DFT results

## CrTiSbO₆ (P4₂nm, #102)
HSE results
remark: without scattering by spins
lattice thermal conductivity along a at 300 K by the Boltzmann equation in HSE06: 19.60 W/(m K)
lattice thermal conductivity along b at 300 K by the Boltzmann equation in HSE06: 19.60 W/(m K)
lattice thermal conductivity along c at 300 K by the Boltzmann equation in HSE06: 21.85 W/(m K)
mean lattice thermal conductivity with one isotope of each element at 300 K by the Boltzmann equation in HSE06: 20.56 W/(m K)
lattice thermal conductivity in its best direction at 300 K by the Boltzmann equation in HSE06: 21.85 W/(m K)

## Mg₄HgSe₅ (R3m, #160)
HSE results
lattice thermal conductivity along a at 300 K by the Boltzmann equation in HSE06: 6.50 W/(m K)
lattice thermal conductivity along b at 300 K by the Boltzmann equation in HSE06: 6.50 W/(m K)
lattice thermal conductivity along c at 300 K by the Boltzmann equation in HSE06: 1.62 W/(m K)
free path beyond which half of the heat is carried at 300 K by the Boltzmann equation in HSE06: 30.6 nm
mean lattice thermal conductivity with one isotope of each element at 300 K by the Boltzmann equation in HSE06: 5.12 W/(m K)
share of the heat-carrying phonons' scattering that is by four-phonon collisions at 300 K by the Boltzmann equation in HSE06: 21.3 %

## Sr₂Zr₇O₁₆ (R3̄, #148)
HSE results
lattice thermal conductivity along a at 300 K by the Boltzmann equation in HSE06: 5.44 W/(m K)
lattice thermal conductivity along b at 300 K by the Boltzmann equation in HSE06: 5.44 W/(m K)
lattice thermal conductivity along c at 300 K by the Boltzmann equation in HSE06: 6.39 W/(m K)
free path beyond which half of the heat is carried at 300 K by the Boltzmann equation in HSE06: 36.4 nm
mean lattice thermal conductivity with one isotope of each element at 300 K by the Boltzmann equation in HSE06: 5.78 W/(m K)
share of the heat-carrying phonons' scattering that is by four-phonon collisions at 300 K by the Boltzmann equation in HSE06: 3.6 %

## CaY2BeO5 (Pna21)
HSE results
lattice thermal conductivity along a at 300 K by the Boltzmann equation in HSE06: 2.31 W/(m K)
lattice thermal conductivity along b at 300 K by the Boltzmann equation in HSE06: 2.04 W/(m K)
lattice thermal conductivity along c at 300 K by the Boltzmann equation in HSE06: 2.18 W/(m K)
free path beyond which half of the heat is carried at 300 K by the Boltzmann equation in HSE06: 16.5 nm
mean lattice thermal conductivity with one isotope of each element at 300 K by the Boltzmann equation in HSE06: 2.19 W/(m K)
share of the heat-carrying phonons' scattering that is by four-phonon collisions at 300 K by the Boltzmann equation in HSE06: 11.7 %

## ScHO (Pnma, #62)
HSE results
lattice thermal conductivity along a at 300 K by the Boltzmann equation in HSE06: 9.87 W/(m K)
lattice thermal conductivity along b at 300 K by the Boltzmann equation in HSE06: 9.53 W/(m K)
lattice thermal conductivity along c at 300 K by the Boltzmann equation in HSE06: 8.57 W/(m K)
free path beyond which half of the heat is carried at 300 K by the Boltzmann equation in HSE06: 42.0 nm
mean lattice thermal conductivity with one isotope of each element at 300 K by the Boltzmann equation in HSE06: 9.33 W/(m K)
share of the heat-carrying phonons' scattering that is by four-phonon collisions at 300 K by the Boltzmann equation in HSE06: 14.7 %

## AgZn₂GaSe₄ (I4̄2m, #121)
HSE results
lattice thermal conductivity along a at 300 K by the Boltzmann equation in HSE06: 3.66 W/(m K)
lattice thermal conductivity along b at 300 K by the Boltzmann equation in HSE06: 3.66 W/(m K)
lattice thermal conductivity along c at 300 K by the Boltzmann equation in HSE06: 3.61 W/(m K)
free path beyond which half of the heat is carried at 300 K by the Boltzmann equation in HSE06: 94.2 nm
mean lattice thermal conductivity with one isotope of each element at 300 K by the Boltzmann equation in HSE06: 3.69 W/(m K)
share of the heat-carrying phonons' scattering that is by four-phonon collisions at 300 K by the Boltzmann equation in HSE06: 18.1 %

## ScInTe₃ (Cmc2₁, #36)
HSE06+D3 results
lattice thermal conductivity along a at 300 K by the Boltzmann equation in HSE06: 3.98 W/(m K)
lattice thermal conductivity along b at 300 K by the Boltzmann equation in HSE06: 0.89 W/(m K)
lattice thermal conductivity along c at 300 K by the Boltzmann equation in HSE06: 2.63 W/(m K)
share of the heat-carrying phonons' scattering that is by four-phonon collisions at 300 K by the Boltzmann equation in HSE06: 10.9 %
lattice thermal conductivity in its best direction at 300 K by the Boltzmann equation in HSE06: 3.98 W/(m K)
free path beyond which half of the heat is carried at 300 K by the Boltzmann equation in HSE06: 42.7 nm